PBEsol+DMFT predicts that Y2Zn2NiPtGe4 (C222) has an electronic heat capacity coefficient γ of 5.76 mJ/(mol K²).
r2SCAN predicts that Heusler Ni2TiAl has an energy above hull of 0.0 meV/atom, a cohesive energy of 5.03 eV/atom, a states at Fermi level of 0.83 per eV per atom, an unenhanced Sommerfeld coefficient of 7.84 mJ/(mol K²) and a density of 6.39 g/cm³. Measurements on Ni2TiAl (Fm-3m) find a Sommerfeld coefficient of 13.368 mJ/(mol K²) (Heusler) and a density of 6.38 g/cm³ (DO3).
PBEsol+DMFT predicts that Ti2Sb2TeSe (Imm2) has an electronic heat capacity coefficient γ of 2.484 mJ/(mol K²).
r2SCAN predicts that LaAgIn6 (Cmmm) has an energy above hull of 85 meV/atom, a cohesive energy of 2.89 eV/atom, a states at Fermi level of 0.46 per eV per atom, an unenhanced Sommerfeld coefficient of 8.64 mJ/(mol K²) and a density of 7.51 g/cm³.
r2SCAN predicts that BaZn (Pm-3m) has a volume at 300 K of 34.63 Å³/atom, a density at 300 K of 4.86 g/cm³, a static bulk modulus of 23 GPa, a bulk modulus at 0 K of 22 GPa, a bulk modulus at 300 K of 21 GPa and a heat capacity at constant pressure at 300 K of 51.6 J/(mol K).
r2SCAN predicts that WNi4Ru (Cmmm) has an energy above hull of 63 meV/atom, a cohesive energy of 5.47 eV/atom, a states at Fermi level of 0.92 per eV per atom, an unenhanced Sommerfeld coefficient of 13.08 mJ/(mol K²), a density of 12.17 g/cm³ and a formation energy with spin-orbit coupling of 0.015 eV/atom.
r2SCAN predicts that ordered CaIn0.8Al0.2 (P4/mmm) has an energy above hull of 32 meV/atom, a cohesive energy of 2.86 eV/atom, a states at Fermi level of 0.43 per eV per atom, an unenhanced Sommerfeld coefficient of 2.04 mJ/(mol K²) and a density of 4.11 g/cm³.
r2SCAN+U gives GdNi7O12 (Im-3) an energy above hull of 64 meV/atom, a states at Fermi level of 0.16 per eV per atom, an unenhanced Sommerfeld coefficient of 7.4 mJ/(mol K²) and a density of 6.75 g/cm³.